DFT results

Q: What does r²SCAN give for Mn2Fe3Ge3 [Cmcm] (remark: the magnetic order is undecided)?
A: The net moment is 13.14 μB/formula unit.

Q: What does r²SCAN+rVV10 give for La5Co2Te2 [Cmcm, orthorhombic]?
A: The net moment is 0.00 μB/formula unit.

Q: What does r²SCAN give for Ti5MoN6 [P63/mmc, hexagonal]?
A: The net moment is 0.00 μB/formula unit.

Task: estimate the r²SCAN result for B7AsO12 [P-1, triclinic].
Answer: net moment 0.00 μB/formula unit

Q: What does optB86b-vdW give for Tl2Ca(CO3)2 [P-6m2, hexagonal]?
A: The net moment is 0.00 μB/formula unit.

Task: estimate the r²SCAN result for LuHfN2 [R-3m, rhombohedral].
Answer: net moment 0.00 μB/formula unit

Task: estimate the optB88-vdW result for CrIr3 [Pm-3m, cubic].
Answer: net moment 1.21 μB/formula unit

Q: What does r²SCAN give for Cr2SnF8 [P-1]?
A: The net moment is 0.00 μB/formula unit.

Task: estimate the r²SCAN result for ScZrH3 [P4/nmm].
Answer: net moment 0.21 μB/formula unit

Task: estimate the r²SCAN+rVV10 result for SrMo3S4 [P-1, triclinic].
Answer: net moment 0.00 μB/formula unit

Task: estimate the r²SCAN result for SrPd2P2 [P4/nmm, tetragonal].
Answer: net moment 0.00 μB/formula unit

Task: estimate the r²SCAN+U result for CuAu2F8 [P21/c].
Answer: net moment 1.00 μB/formula unit

Task: estimate the r²SCAN result for Sc5Co4Ni [P4/mmm, tetragonal].
Answer: net moment 1.24 μB/formula unit

Q: What does r²SCAN+rVV10 give for Cs2Cu2TiTe4 [C222, orthorhombic]?
A: The net moment is 0.00 μB/formula unit.

Q: What does r²SCAN+U+rVV10 give for CsRbCo2Cl6 [C2/c, monoclinic]?
A: The net moment is 0.00 μB/formula unit.

Q: What does vdW-DF2 give for tetrafluorobenzene [P21/c, monoclinic]?
A: The net moment is 0.00 μB/formula unit.

Q: What does r²SCAN+rVV10 give for LaPS [Pnma]?
A: The net moment is 0.00 μB/formula unit.

Q: What does r²SCAN give for V5Fe [Cmmm, orthorhombic]?
A: The net moment is 0.02 μB/formula unit.

Task: estimate the r²SCAN result for LiTaN2 [R-3m].
Answer: net moment 0.00 μB/formula unit

Task: estimate the r²SCAN result for GdAsO [Imm2].
Answer: net moment 0.00 μB/formula unit

Task: estimate the r²SCAN+U result for Li2NiIO6 [P1] (remark: the magnetic order is undecided).
Answer: net moment 1.0 μB/formula unit

Task: estimate the r²SCAN result for dirubidium manganese tetrachloride [Pbam, orthorhombic].
Answer: net moment 0.00 μB/formula unit

Q: What does r²SCAN give for cubic thorium oxide?
A: The net moment is 0.00 μB/formula unit.

Q: What does r²SCAN give for Fe2Li6CuAg [Cm, monoclinic] (remark: another spin order may be lower)?
A: The net moment is 5.36 μB/formula unit.

Task: estimate the r²SCAN result for barium dimolybdate [P-1, triclinic].
Answer: net moment 0.00 μB/formula unit

Task: estimate the r²SCAN+U result for MnNbVO6 [Cm, monoclinic].
Answer: net moment 0.00 μB/formula unit

Task: estimate the r²SCAN result for LiBeBO3 [C2221].
Answer: net moment 0.00 μB/formula unit

Task: estimate the HSE06 result for In17GaMo3O36 [P1, triclinic].
Answer: net moment 0.00 μB/formula unit

Task: estimate the r²SCAN result for YPaS2 [R-3m, rhombohedral].
Answer: net moment 0.6 μB/formula unit

Task: estimate the r²SCAN result for NbCo2B [P21/c, monoclinic].
Answer: net moment 0.00 μB/formula unit

Task: estimate the r²SCAN result for RuOs3 [Pmmn, orthorhombic].
Answer: net moment 0.00 μB/formula unit

Q: What does r²SCAN give for BaCuBS3 [Pnma, orthorhombic]?
A: The net moment is 0.00 μB/formula unit.